Computed values

| Crystal | Symmetry | Method | Result |
|---|---|---|---|
| Ga6NP4As | R3 | GAM | unit cell volume (hexagonal axes) 712.9 Å³; number of atoms in the cell 36; volume per atom 19.80 Å³ |
| Ca$_2$Mg$_2$Ag$_3$AuZn$_2$ | C2 | BEEF-vdW | unit cell volume 453.5 Å³; number of formula units Z 2 |